rhombohedral MgCdO2 (space group R-3m, #166), Cd vacancy defect (VCd) | r2SCAN with HSE06 band edges | unpaired electrons (charge +2): 0.00 | unpaired electrons (charge -1): 1 | unpaired electrons (charge -2): 0.00
triclinic La2C2N4BrCl (space group P-1, #2), 2 + 2 superlattice | r²SCAN | formation energy: -1.47 eV per atom
trigonal IrSeCl (space group P3m1, #156) | r2SCAN+rVV10 | electron mass (in the ab plane): 0.90 m_e | electron mass (along c): 0.89 m_e
trigonal Ti2VCo3 (space group P-3m1, #164) | r²SCAN | states at the Fermi level: 0.70 per eV per atom
triclinic LiSrAl3N4 (strontium lithium aluminum nitride) (space group P-1, #2) | revPBE | lattice constant a: 5.917 Å | lattice constant b: 7.577 Å | lattice constant c: 10.049 Å | cell angle α: 83.68 degrees | cell angle β: 76.84 degrees | cell angle γ: 79.61 degrees
glassy Mg–Si–Ta–O–N (21.2 at.% Mg, 15.5 at.% Si, 4.1 at.% Ta, 53.4 at.% O and 5.9 at.% N) | HSE06 (remark: a learned potential made the glass) | calculated gap with tail states: 4.51 eV
Rb2TlAsF6 (space group R3) | r²SCAN | energy above hull: 59 meV/atom | cohesive energy: 3.64 eV/atom | density: 4.73 g/cm³ | formation energy with spin-orbit coupling: -2.450 eV/atom
tetragonal LiV3Co4Sb4 (space group I-42m, #121) | HSE06 | calculated band gap: 1.27 eV
Y3RhPd2Sn3 (space group P-62m), (10-10) surface, 19.5 Å film | HSE06 | density of states within about 0.2 eV of the Fermi level: 0.363 states/eV per atom
glassy Al–Ti–O (22.2 at.% Al, 14.8 at.% Ti and 63 at.% O) | r2SCAN+rVV10 (remark: a learned potential made the glass; this method failed its lab check; its conductivities tend to be low) | Allen-Feldman thermal conductivity (100 K): 0.544 W/(m K) | Allen-Feldman thermal conductivity (150 K): 0.849 W/(m K) | Allen-Feldman thermal conductivity (200 K): 1.08 W/(m K) | Allen-Feldman thermal conductivity (250 K): 1.25 W/(m K) | Allen-Feldman thermal conductivity (400 K): 1.53 W/(m K) | Allen-Feldman thermal conductivity (500 K): 1.63 W/(m K)
Ba3P6O6N8 (space group P-3), Mn on Ba's site, site 2d at 1/3 2/3 0.11 | r2SCAN with HSE06 band edges (remark: further charges may be stable) | transition level above valence band (0/-1): 4.31 eV | transition level below conduction band (0/-1): 1.72 eV | transition level above valence band (-1/-3): 5.42 eV
triclinic Ni2MoO6 (space group P-1, #2) | r2SCAN+U | formation energy: -1.26 eV per atom
tetragonal Y2AuZn3Ga4 (space group P-4m2, #115) | r²SCAN | elastic constant (C11): 140 GPa | elastic constant (C12): 50.6 GPa | elastic constant (C13): 76.4 GPa | elastic constant (C33): 147 GPa | elastic constant (C44): 46.3 GPa | elastic constant (C66): 43.8 GPa
triclinic C4H6LiN3O6 (space group P-1, #2) | HSE06 | calculated band gap: 5.02 eV
orthorhombic La2CoSn4 (space group Amm2, #38) | r²SCAN | electrons per atom (filled shells, La 5d): 2.2 | band centre from the Fermi level (filled shells, La 5d): -2.06 eV | electrons per atom (filled shells, La 4f): 0.1 | band centre from the Fermi level (filled shells, La 4f): -1.37 eV | electrons per atom (filled shells, Co 3d): 7.9 | band centre from the Fermi level (filled shells, Co 3d): -1.98 eV
Sc2Au4ZnSn (space group R-3m) | r²SCAN | field gradient Vzz (Sc): 0.58 ×10²¹ V/m² | field gradient's asymmetry (Sc): 0.00 | quadrupole coupling size (Sc): 3.10 MHz | highest NQR line (Sc): 0.663 MHz | field gradient Vzz (Zn): -1.36 ×10²¹ V/m² | field gradient's asymmetry (Zn): 0.00
monoclinic Ta5Mo3 (space group C2/m, #12) | r²SCAN | states at the Fermi level: 0.75 per eV per atom
cubic CaPd7 (space group Fm-3m, #225) | r²SCAN | volume: 15.8 Å³ per atom
triclinic AgSe6Br2 (space group P-1, #2) | r2SCAN+rVV10 | field gradient Vzz (Ag): 1.75 ×10²¹ V/m² | field gradient's asymmetry (Ag): 0.88 | field gradient Vzz (Br): 21.7 ×10²¹ V/m² | field gradient's asymmetry (Br): 0.25 | quadrupole coupling size (Br): 162 MHz | highest NQR line (Br): 81.7 MHz
CuAgAuZn3 (space group P21/m) | r²SCAN | colour CIELAB (L*): 90 | colour CIELAB (a*): 1 | colour CIELAB (b*): 6 | colour CIELAB (C*): 7
copper(111)/Pt-terminated PtCoO2(0001) stack | r2SCAN+rVV10 (remark: this method failed its lab check) | work of separation: 5.00 J/m² | work of adhesion (at most twice the metal's surface energy): 3.71 J/m² | contact angle: 0 degrees
tetragonal MgZnS2 (space group P-4m2, #115), Mn at the Mg position (MnMg) | HSE06 | transition level above valence band (+1/0): 0.13 eV | transition level below conduction band (+1/0): 3.68 eV
monoclinic Na3Mn2SbO6 (space group C2/m, #12) | r2SCAN+U | largest spin moment within a sphere: 4.26 μB
rhombohedral SrCdAsI (space group R-3m, #166), free-standing 2D crystal, 2 layers | rVV10 | cleavage energy: 0.25 J/m²
orthorhombic TiMo3Se6Te2 (space group Imm2, #44), Br at the Se position (BrSe) (next to 3 Mo), 1 in 12 | r2SCAN+D3(BJ) | lattice constant a: 3.389 Å | lattice constant b: 26.13 Å | lattice constant c: 5.917 Å | mean distance from the doped site to its 3 nearest neighbours: 2.585 Å | change in volume per atom: -0.886 %
monoclinic PbZnSn2Se4 (space group C2/m, #12) | PBEsol | volume: 24.9 Å³ per atom
cubic Rb3AlH6 (space group Fm-3m, #225) | r²SCAN | energy above hull: 10 meV/atom | cohesive energy: 2.27 eV/atom | density: 2.82 g/cm³
amorphous As9Se51Te40 | r2SCAN+rVV10 (remark: a learned potential made the glass; this method failed its lab check; its conductivities tend to be low) | Allen-Feldman thermal conductivity (100 K): 0.128 W/(m K) | Allen-Feldman thermal conductivity (150 K): 0.133 W/(m K) | Allen-Feldman thermal conductivity (200 K): 0.135 W/(m K) | Allen-Feldman thermal conductivity (250 K): 0.135 W/(m K) | Allen-Feldman thermal conductivity (400 K): 0.136 W/(m K) | Allen-Feldman thermal conductivity (500 K): 0.137 W/(m K)
cubic Y4As3Te (space group Pm-3m, #221) | r²SCAN | surface energy of the lowest termination of the easiest face: 0.46 J/m² | work function of the lowest termination of the easiest face: 3.14 eV
tetragonal Ag2Au4Sb (space group I4/mmm, #139), 121Sb Mössbauer effect | r²SCAN | isomer shift against InSb (Sb): -5.19 mm/s | quadrupole coupling (Sb): -5.11 mm/s | field gradient Vzz (Sb): 11.7 ×10²¹ V/m² | field gradient's asymmetry (Sb): 0.00
cubic Nb4Mn4Ni4Zn3Ga (space group P-43m, #215) | HISS | calculated band gap: 0.00 eV
tetragonal CuGaSnSe4 (space group I-4, #82) | r²SCAN | shear modulus: 23 GPa | Young's modulus: 58 GPa